Calculated properties

HSE06 run on YScSe3 [Cmcm] finished: calculated band gap = 0.86 eV
HSE06 run on KCuO2 [No. 63] finished: calculated band gap = 2.95 eV
HSE06 run on Rh2Cd3In [Fmmm] finished: calculated band gap = 0.00 eV
r2SCAN+rVV10 run on AgZn2InSe4 [No. 31] finished: calculated band gap = 1.03 eV
HSE06 run on Ta6W5Mo [No. 71] finished: calculated band gap = 0.00 eV
HSE06 run on K2TiSi6O15 [No. 9] finished: calculated band gap = 5.48 eV
HSE06 run on MgPd5Ag4(101) surface [No. 123], 12.3 Å slab finished: calculated band gap = 0.00 eV
LDA run on Y2Ga2Ge2N [No. 139], under 5 GPa pressure finished: calculated band gap = 0.00 eV
HSE06 run on Al2ScPd2 [No. 12] finished: calculated band gap = 0.00 eV
HSE06 run on MoTe2O7 [No. 2] finished: calculated band gap = 3.97 eV
HSE06 run on Ni6InP [No. 166] finished: calculated band gap = 0.00 eV
HSE06 run on Cs3LiMn2Br9 [P-3m1] finished: calculated band gap = 0.00 eV
r2SCAN run on Rb2La2PuO6 [No. 12] finished: calculated band gap = 1.35 eV
HSE06 run on Fr3RbS2 [No. 115] finished: calculated band gap = 2.29 eV
SG4 run on Mo2BGa [P63/mmc] finished: calculated band gap = 0.00 eV
HSE06 run on CsMn3O6 [No. 12] finished: calculated band gap = 2.17 eV